Computed values

PrZn5 (No. 191) by r²SCAN => highest phonon energy ħω_max 30 meV